Crystal & Symmetry & Functional & Unit cell volume [Å³] & Number of formula units Z \\
\hline
Rb5Cl4I & C2/m & r²SCAN & 775.7 & 2 \\